Simulation summary

(20-1)-oriented Nb2 O7 Th1 surface in C2/m / r2SCAN / VBM depth below vacuum 7.30 eV